We ran r²SCAN on 4H-SiC, doped with 10^20.3 cm⁻³ Al, grown at 2200 °C with anion share 0.9 and 10^−1 bar of hydrogen (remark: hydrogen from H2 or its compound with the anion, whichever gives it the lower chemical potential) and found that its log10 of the p-type carrier density in 1/cm³ is 20.11, its log₁₀ of the charge carried by compensating defects in e per cm³ is 16.2 and its dopant chemical potential relative to saturation is -0.344 eV.